Calculated properties

PBEsol+DMFT predicts that tetragonal cobalt disilicide (CoSi2) (I4/mcm) has a Sommerfeld coefficient γ of 2.859 mJ/(mol K²). Experiment gives CoSi2 (Fm-3m) a Sommerfeld coefficient of 3.69 mJ/(mol K²) (low-temperature specific heat). DFT-r2SCAN predicts that orthorhombic Ag6Mg6Y (Immm) has a hull distance of 60 meV per atom, an E_coh per atom of 2.60 eV/atom, a density of states at the Fermi energy of 0.44 per eV per atom, a bare electronic specific heat coefficient γ of 13.5 mJ/(mol K²) and a ρ of 5.67 g/cc. DFT-r2SCAN predicts that orthorhombic Ag10Ga2Sr (Fmmm) has a hull distance of 44 meV per atom, an E_coh per atom of 2.88 eV/atom, a density of states at the Fermi energy of 0.29 per eV per atom, a bare electronic specific heat coefficient γ of 8.8 mJ/(mol K²) and a ρ of 8.86 g/cc. DFT-r2SCAN predicts that Mg3Ga (Pm-3m) has a frequency of the lowest Γ-point optical mode (negative values denote imaginary frequencies) of 143.5 cm⁻¹, an average linear CTE at 300 K of 23.48 10⁻⁶/K, an average Grüneisen parameter at 300 K of 1.719, a constant-pressure heat capacity at 300 K of 98.24 J/(mol K) and a S(298.15 K) of 133.52 J/(mol K). PBEsol+DMFT gives TiTaFeCo (F-43m) (-1% biaxial strain in the (001) plane) a Sommerfeld coefficient γ of 21.116 mJ/(mol K²). r2SCAN+U predicts that tetragonal MgO9V4 (P4/n) has a heat capacity C_v at 50 K of 31 J/(mol K), a heat capacity C_v at 100 K of 99 J/(mol K), a heat capacity C_v at 200 K of 199 J/(mol K), a heat capacity C_v at 298 K of 253 J/(mol K), a heat capacity C_v at 600 K of 316 J/(mol K) and a heat capacity C_v at 1000 K of 336 J/(mol K). DFT-r2SCAN gives tetragonal Al2SiZr (I-4m2) a hull distance of 52 meV per atom, an E_coh per atom of 4.85 eV/atom, a density of states at the Fermi energy of 0.21 per eV per atom, a bare electronic specific heat coefficient γ of 2.00 mJ/(mol K²) and a ρ of 4.38 g/cc. DFT-r2SCAN gives orthorhombic germanium monoxide (GeO) (P212121) a lattice vibrational entropy at 50 K of 5.4 J/(mol K), a lattice vibrational entropy at 100 K of 15.6 J/(mol K), a lattice vibrational entropy at 200 K of 34.8 J/(mol K), a lattice vibrational entropy at 298 K of 50.0 J/(mol K), a lattice vibrational entropy at 600 K of 81.2 J/(mol K) and a lattice vibrational entropy at 1000 K of 105.8 J/(mol K). Measurements on GeO (phase not stated) find a standard entropy of 50 J/(mol K) (298 K). r2SCAN+U predicts that rhombohedral Ag7F12Fe (R-3) has a hull distance of 23 meV per atom, a density of states at the Fermi energy of 0.26 per eV per atom, a bare electronic specific heat coefficient γ of 12.4 mJ/(mol K²) and a ρ of 5.96 g/cc. PBEsol+DMFT predicts that rhombohedral Ag2InLa4Rh (R-3m) has a Sommerfeld coefficient γ of 10.888 mJ/(mol K²). DFT-r2SCAN predicts that tetragonal Rh9SnTi2 (P4/mmm) has a hull distance of 0.0 meV per atom, an E_coh per atom of 5.68 eV/atom, a density of states at the Fermi energy of 0.78 per eV per atom, a bare electronic specific heat coefficient γ of 22.0 mJ/(mol K²), a ρ of 11.01 g/cc and a DFT+SOC formation energy of -0.544 eV/atom. DFT-r2SCAN gives LaCo3P2 (C2/m) a hull distance of 88 meV per atom, an E_coh per atom of 4.90 eV/atom, a density of states at the Fermi energy of 0.44 per eV per atom, a bare electronic specific heat coefficient γ of 6.30 mJ/(mol K²) and a ρ of 7.24 g/cc. PBEsol+DMFT predicts that C11b PdZr2 ([110], [001] shear strain component = +1.5%) has a Sommerfeld coefficient γ of 5.448 mJ/(mol K²). DFT-r2SCAN gives tetragonal Al3CuFe2 (P4/mmm) a hull distance of 44 meV per atom, an E_coh per atom of 4.21 eV/atom, a density of states at the Fermi energy of 0.61 per eV per atom, a bare electronic specific heat coefficient γ of 8.64 mJ/(mol K²) and a ρ of 5.74 g/cc. r2SCAN+rVV10 gives glassy germanium-sulfur (35 at.% Ge and 65 at.% S) (remark: a learned potential made the glass) a vibrational entropy S_vib at 300 K of 3.69 k_B per atom and an E_ZPE of 42.2 meV per atom. DFT-r2SCAN gives Ca3RuGa3Ge2 (P-62m) a hull distance of 116 meV per atom, an E_coh per atom of 3.72 eV/atom, a density of states at the Fermi energy of 0.61 per eV per atom, a bare electronic specific heat coefficient γ of 12.96 mJ/(mol K²) and a ρ of 5.31 g/cc. DFT-PBEsol gives cubic NbRhSi (F-43m) a frequency of the lowest Γ-point optical mode (negative values denote imaginary frequencies) of 252.3 cm⁻¹, an average linear CTE at 300 K of 5.418 10⁻⁶/K, an average Grüneisen parameter at 300 K of 1.485, a constant-pressure heat capacity at 300 K of 67.35 J/(mol K), a S(298.15 K) of 75.00 J/(mol K) and an optical anisotropy Δn (n_e − n_o) of 0.000. DFT-r2SCAN gives orthorhombic GaLa2Pd (Amm2) a hull distance of 61 meV per atom, an E_coh per atom of 4.41 eV/atom, a density of states at the Fermi energy of 1.19 per eV per atom, a bare electronic specific heat coefficient γ of 11.24 mJ/(mol K²) and a ρ of 7.02 g/cc. DFT-r2SCAN gives tetragonal Ni9Ti2Y (P4/mmm) a hull distance of 77 meV per atom, an E_coh per atom of 4.96 eV/atom, a density of states at the Fermi energy of 0.40 per eV per atom, a bare electronic specific heat coefficient γ of 11.4 mJ/(mol K²) and a ρ of 8.08 g/cc. DFT-r2SCAN gives tetragonal Ga3Ir2Ni (P4/mmm) a hull distance of 37 meV per atom, an E_coh per atom of 4.97 eV/atom, a density of states at the Fermi energy of 0.31 per eV per atom, a bare electronic specific heat coefficient γ of 4.38 mJ/(mol K²), a ρ of 13.64 g/cc and a DFT+SOC formation energy of -0.384 eV/atom. DFT-r2SCAN predicts that hexagonal GeYZn (P63/mmc) has a hull distance of 35 meV per atom, an E_coh per atom of 3.90 eV/atom, a density of states at the Fermi energy of 0.44 per eV per atom, a bare electronic specific heat coefficient γ of 3.12 mJ/(mol K²) and a ρ of 6.22 g/cc. DFT-r2SCAN gives tetragonal B2Fe5GaTa2 (P4/mbm) a hull distance of 148 meV per atom, an E_coh per atom of 5.71 eV/atom, a density of states at the Fermi energy of 0.45 per eV per atom, a bare electronic specific heat coefficient γ of 10.6 mJ/(mol K²), a ρ of 11.01 g/cc and a DFT+SOC formation energy of -0.265 eV/atom. DFT-r2SCAN predicts that monoclinic Na2OS2Ti (P21/c) has a heat capacity C_v at 50 K of 34.2 J/(mol K), a heat capacity C_v at 100 K of 78.0 J/(mol K), a heat capacity C_v at 200 K of 115.2 J/(mol K), a heat capacity C_v at 298 K of 130.2 J/(mol K), a heat capacity C_v at 600 K of 144.0 J/(mol K) and a heat capacity C_v at 1000 K of 147.6 J/(mol K). DFT-r2SCAN predicts that ScPd8Cu2 (C2/m) has a hull distance of 24 meV per atom, an E_coh per atom of 4.41 eV/atom, a density of states at the Fermi energy of 0.61 per eV per atom, a bare electronic specific heat coefficient γ of 15.9 mJ/(mol K²) and a ρ of 10.53 g/cc. PBEsol+DMFT gives cubic AlFeOsTi (F-43m) (biaxial ε_∥ = +2.4%, (001) plane) a Sommerfeld coefficient γ of 14.316 mJ/(mol K²). PBEsol+DMFT predicts that hexagonal CoHf3In2Zr3 (P-62m) has a Sommerfeld coefficient γ of 34.398 mJ/(mol K²). PBEsol+DMFT predicts that orthorhombic Se3V (Cmcm) (under 1 GPa) has a Sommerfeld coefficient γ of 4.440 mJ/(mol K²). DFT-r2SCAN predicts that tetragonal Pt4SiSn3Sr2 (P-4m2) has a hull distance of 71 meV per atom, an E_coh per atom of 4.90 eV/atom, a density of states at the Fermi energy of 0.41 per eV per atom, a bare electronic specific heat coefficient γ of 9.7 mJ/(mol K²), a ρ of 10.07 g/cc and a DFT+SOC formation energy of -0.800 eV/atom. DFT-r2SCAN predicts that hexagonal CaPtZn (P-62m) has a hull distance of 40 meV per atom, an E_coh per atom of 3.90 eV/atom, a density of states at the Fermi energy of 0.28 per eV per atom, a bare electronic specific heat coefficient γ of 1.95 mJ/(mol K²), a ρ of 8.50 g/cc and a DFT+SOC formation energy of -0.785 eV/atom. r2SCAN+rVV10 predicts that glassy (Hf0.53Ti0.47)O2 (remark: a learned potential made the glass) has a vibrational entropy S_vib at 300 K of 2.24 k_B per atom and an E_ZPE of 71.5 meV per atom. DFT-r2SCAN predicts that tetragonal Rh2SrY (P4/mmm) has a hull distance of 100 meV per atom, an E_coh per atom of 4.70 eV/atom, a density of states at the Fermi energy of 0.41 per eV per atom, a bare electronic specific heat coefficient γ of 3.92 mJ/(mol K²) and a ρ of 7.37 g/cc. DFT-r2SCAN predicts that monoclinic AlCa3Si3 (C2/m) has a hull distance of 31 meV per atom, an E_coh per atom of 3.91 eV/atom, a density of states at the Fermi energy of 0.26 per eV per atom, a bare electronic specific heat coefficient γ of 4.20 mJ/(mol K²) and a ρ of 2.43 g/cc.